Calculated properties

At the HSE06 with spin–orbit coupling level, electrons in LiSi in I41/a shows a thermoelectric power at 600 K and a carrier density of 1e+18 cm⁻³ of -103 μV K⁻¹, a thermoelectric power at 600 K and a carrier density of 1e+19 cm⁻³ of -299 μV K⁻¹, a thermoelectric power at 600 K and a carrier density of 1e+20 cm⁻³ of -210 μV K⁻¹ and a thermoelectric power at 600 K and a carrier density of 1e+21 cm⁻³ of -82 μV K⁻¹.

According to r²SCAN, Heusler FeCo2Si has a net spin moment of 1.50 μB per atom. Experiment gives it a saturation moment per atom of 1.5 μB (L2_1 Heusler).

At the r2SCAN shifted to the HSE06 gap level, BaPd(NO2)4·H2O in P21/c shows a long-wavelength refractive index of 1.81, a high-frequency dielectric constant ε∞ of 3.28, a real part of the complex refractive index at 589 nm of 1.86, a Δn (long-wavelength limit) of 0.082, a birefringence Δn at 589 nm of 0.082 and a νd of 20.

According to r2SCAN+rVV10, ThSnI6 in P-31c has a number of electrons in occupied 6d states per Th atom of 2.3, a number of electrons in occupied 5f states per Th atom of 0.6, a centre of gravity of the occupied Th 5f states with respect to the top of the valence band of -1.48 eV, a number of electrons in occupied 5s states per Sn atom of 1.9, a centre of gravity of the occupied Sn 5s states with respect to the top of the valence band of -5.61 eV and a number of electrons in occupied 5p states per Sn atom of 1.6.

At the r2SCAN+rVV10 level, ScCoBC in Pmc21 shows a calculated bandgap energy of 0.00 eV.

According to r²SCAN, SrMg2Ag2Sn2 in R-3m has a mean imaginary part of the interband dielectric function from 800 to 2500 nm of 6.6.

According to r2SCAN+rVV10 with HSE06 band edges, N on Se's site in W3Se4S2 in P-6m2 (site 2g at 0 0 0.4) (remark: further charges may be stable; The perfect crystal gains by a distortion that a defect or a carrier set off in another calculation, so it is probably unstable at 0 K, and these numbers are for the undistorted form) has a (0/1−) defect level above the top of the valence band of 0.70 eV and a (0/1−) defect level below the bottom of the conduction band of 0.37 eV.

At the r2SCAN+U level, Rb3Y3PuO8 in R-3m shows an avg. Bader vol. (Rb) of 24.9 Å3, an avg. Bader vol. (Y) of 13.0 Å3, an avg. Bader vol. (Pu) of 16.4 Å3 and an avg. Bader vol. (O) of 17.2 Å3.

According to r2SCAN+rVV10, AgAuTe2 in C2/m has a formation energy from the elements of -0.02 eV/atom.

At the r²SCAN level, ScTiRhIr in F-43m shows a number of electrons in occupied 5d states per Ir atom of 8.0 and a centre of gravity of the occupied Ir 5d states with respect to the Fermi energy of -3.67 eV.

According to r2SCAN+rVV10, Ac3As2Se in Immm has a real part of the dielectric function at 633 nm of 7.6 and an ε2 at 633 nm of 1.9.

At the r2SCAN+U+rVV10 level, MnSb2H4F16 in P-1 shows a magnitude of ms(Mn) with SOC of 4.27 μB and a net spin moment with SOC of 5.00 μB per formula unit.

According to HSE06, HgNiGe2O6 in C2/c has a largest sphere-integrated Ni moment magnitude of 1.73 μB.

According to HSE06, La2Co2GeSi in P4mm (remark: doubtful: it relaxed to a cell whose proportions differ from the given one's by over 8%) has a min. optical phonon freq. at Γ (imag. as negative) of 104.2 cm⁻¹.

According to r2SCAN+rVV10, Cs2RbBi2Br9 in P321 has a magnitude of the Rb quadrupole coupling constant of 2.37 MHz, a maximum rubidium nuclear quadrupole resonance (NQR) frequency of 1.18 MHz, a main component Vzz of the EFG tensor at Bi of -2.98 ×10²¹ V/m², an EFG asymmetry parameter η at the Bi site of 0.00, a magnitude of the Bi quadrupole coupling constant of 30.4 MHz and a maximum bismuth nuclear quadrupole resonance (NQR) frequency of 5.06 MHz.

At the r2SCAN+U level, Sr2Ca6Mn7FeO24 in Amm2 shows a net spin moment of 0.18 μB per atom.

At the r2SCAN with HSE06 band edges level, PtGe2 on GaN(000-1) (remark: this method failed its lab check) shows a ΦBn of 0.98 eV and a ΦBp of 2.17 eV.

According to r2SCAN+rVV10, Cs2U2ZrSe6 in C2/m has a main component Vzz of the EFG tensor at Cs of -11.6 ×10²¹ V/m², an EFG asymmetry parameter η at the Cs site of 0.11, a magnitude of the Cs quadrupole coupling constant of 0.959 MHz, a maximum cesium nuclear quadrupole resonance (NQR) frequency of 0.205 MHz, a main component Vzz of the EFG tensor at Zr of -0.85 ×10²¹ V/m² and an EFG asymmetry parameter η at the Zr site of 0.58.

At the r²SCAN level, LaV2Ir2 in I4/mmm shows a real part of the dielectric function at 633 nm of 3.5 and an ε2 at 633 nm of 24.

At the r²SCAN level, LaYGa2Al2 in P-3m1 shows a main component Vzz of the EFG tensor at La of 3.29 ×10²¹ V/m², an EFG asymmetry parameter η at the La site of 0.00, a magnitude of the La quadrupole coupling constant of 16.4 MHz, a maximum lanthanum nuclear quadrupole resonance (NQR) frequency of 3.51 MHz, a main component Vzz of the EFG tensor at Y of 0.21 ×10²¹ V/m² and an EFG asymmetry parameter η at the Y site of 0.00.

According to r²SCAN, Rb4CuF7 in C2/m has an energy above hull (E_hull) of 62 meV atom⁻¹, a cohesive energy Ec of 3.63 eV/atom and a ρ of 3.82 g/cm3.

At the r2SCAN with the coupling to phonons level, Ti3Rh3SiP2 in P-62m (spin-orbit: if heavy) shows a γ (r2SCAN, with SOC correction if any) of 23.55 mJ/(mol K²).

At the r2SCAN+rVV10 level, P63/mmc Ti2AlN(0001) on I4/mmm NbGa3(001) shows an interface separation energy of 4.62 J m-2, a d_min (film–substrate) of 2.63 angstrom and a contact potential difference Φ(Ti2AlN) − Φ(NbGa3) of 0.225 eV.

According to r2SCAN+rVV10, NiCrSe4 in P2/m has a plasma energy ħω_p of 2.81 eV, a √⟨v_F²⟩ of 3.89 ×10⁵ m/s, an electrical resistivity times electron MFP of 26.8 ×10⁻¹⁶ Ω m², a smallest principal plasma frequency of 2.06 eV, a maximum plasma frequency of 3.51 eV and a resistivity–mean free path product along the best axis of 17.2 ×10⁻¹⁶ Ω m².

At the r²SCAN level, MgNiAu2 in P4/mmm shows an optical reflectivity R at 450 nm of 59 %, an optical reflectivity R at 550 nm of 62 %, an optical reflectivity R at 633 nm of 60 % and an optical reflectivity R at 650 nm of 61 %.

According to HSE06, the Nb-N pair (Nb(Zr)–N(O)) in monoclinic zirconia in P21/c has a metastable (4+/3+) defect level above the top of the valence band of 1.28 eV, a metastable (4+/3+) defect level below the bottom of the conduction band of 3.92 eV, a metastable (3+/2+) defect level above the top of the valence band of 1.57 eV, a metastable (3+/2+) defect level below the bottom of the conduction band of 3.63 eV, a metastable (2+/1+) defect level above the top of the valence band of 1.79 eV and a metastable (2+/1+) defect level below the bottom of the conduction band of 3.42 eV.

At the PBEsol level, MoSnS3Se in C2/m (with the lattice vectors of ZrSnS3Se) shows a N(E) within ~0.4 eV of EF of 0.557 states/eV per atom.

According to r²SCAN, a (0001)-oriented Ca4Ag3Sn surface in R-3m (terminated by Ag over Ca, Ag, Ca and Sn) has a workfunction of 3.10 eV.

According to r²SCAN, tetragonal copper cadmium germanium selenide has a √⟨u²⟩ per Cartesian component for Cu at 298 K of 0.137 angstrom, a √⟨u²⟩ per Cartesian component for Cd at 298 K of 0.130 angstrom, a √⟨u²⟩ per Cartesian component for Ge at 298 K of 0.095 angstrom and a √⟨u²⟩ per Cartesian component for Se at 298 K of 0.104 angstrom.

At the r2SCAN+U level, NaCo(SO4)2 in C2/m shows a Curie–Weiss θ of -85 K.

At the r²SCAN level, LiAcOTe in P4/nmm shows a mh (∥ ab) of 0.48 m_e and a hole eff. mass (c direction) of 2.1 m_e.

At the MACE-MPA-0 (machine-learned potential) level, Sr2Sc in I4/mmm shows a Voigt–Reuss–Hill shear modulus of 10.13 GPa, an E_VRH of 26.17 GPa, an elastic stiffness constant C11 of 33.62 GPa, an elastic stiffness constant C12 of 9.98 GPa, an elastic stiffness constant C13 of 19.23 GPa and an elastic stiffness constant C33 of 24.79 GPa.